First-principles data

With r2SCAN+rVV10, we obtain for SrTaSe3 (P63/mmc) a magnetic moment of 0.00 μB/formula unit.
Calculations on Li4SiO4 (P-43n) with hybrid DFT (HSE06) yield a magnetic moment of 0.00 μB/formula unit.